First-principles data

r2SCAN + spin-orbit coupling run on HgZnTe2 [Pmn21] (remark: The undoped crystal's own electrons and holes change the coefficient by 10 μV/K or more up to 10¹⁸ per cm³ at 600 K and up to 10¹⁹ at 900 K, and the second set's often at heavier doping and lower temperature too. Those values, of which some even have their sign reversed, hang on the gap, and on giving electrons and holes the same relaxation time. r2SCAN usually makes a gap too narrow. HSE06 gives these bands a gap of 0.69 eV) finished: intrinsic a-axis conductivity per unit relaxation time (σa/τ) at T = 600 K = 0.12 ×10¹⁸ per Ω m s, intrinsic a-axis conductivity per unit relaxation time (σa/τ) at T = 900 K = 0.55 ×10¹⁸ per Ω m s, intrinsic b-axis conductivity per unit relaxation time (σb/τ) at T = 900 K = 0.51 ×10¹⁸ per Ω m s
r2SCAN meta-GGA run on Sr₂NiRh₃As₄ [P4̄m2] finished: unscreened intraband plasma energy = 4.24 eV, lowest principal unscreened plasma frequency = 2.68 eV, lowest-energy plasmon = 16.14 eV, plasmonic quality factor −ε1/ε2 at 633 nm = 0.39, αs (opaque sample) = 41 %, visible light transmittance of a 10 nm film = 42 %
r2SCAN meta-GGA run on Ca₅Sn₃O [I4/mcm] finished: plasma energy = 1.99 eV, vF,rms = 3.10 ×10⁵ m/s, ρ0λ product = 42.1 ×10⁻¹⁶ Ω m², smallest principal plasma frequency = 1.67 eV, maximum plasma energy ħω_p = 2.52 eV, resistivity × MFP along the best axis = 27.4 ×10⁻¹⁶ Ω m²
DFT (PBEsol) run on Ba₂CuAu [P6₃/mmc], -0.75% axial strain in the [11̄00] direction finished: lowest q = 0 optical phonon frequency ν_opt (minus sign if imaginary) = 11.95 cm-1
r2SCAN meta-GGA run on cubic AgIn₅S₈, temp. 300 K finished: heat-carrier mean free path (median) = 56 nm, κ-weighted median phonon speed = 2.1 km/s, median τ of heat-carrying phonons = 26 ps
r2SCAN+rVV10 run on Cs3Tb3PuS8 [R-3m] finished: electron mass m* in the basal (ab) plane = 6.9 m_e
r2SCAN meta-GGA run on non-crystalline Zr₀.₃₃Si₀.₃₁Ti₀.₁₉Hf₀.₁₇O₂ (remark: a learned potential made the glass) finished: zero-frequency dielectric constant = 14.8
r2SCAN meta-GGA run on MnPd₅P [P4/mmm] finished: unscreened intraband plasma energy = 4.64 eV, lowest principal unscreened plasma frequency = 4.46 eV, plasmonic quality factor −ε1/ε2 at 633 nm = 0.02, αs (opaque sample) = 41 %, visible light transmittance of a 10 nm film = 19 %, hyperbolic bandwidth = 0.00 eV